Simulation summary

When ilmenite-type ZnTiO3 (R-3) (temperature: 300, grain: 20) is calculated with Boltzmann equation in PET-MAD, on a structure that the potential relaxed and DFT didn't, the coherence fraction κ_C/κ_L at room temperature (MLIP, BTE) is 10 %, the MLIP-BTE ratio of four-phonon to total scattering for heat-conducting modes at room temperature is 11 %, the phonon mean free path at which the normalized cumulative κ_L reaches 0.5 (BTE with an MLFF, T = 300 K) is 27.5 nm and the direction-averaged κ_L for 20 nm grains at room temperature from the phonon BTE with an MLIP is 3 W/m-K.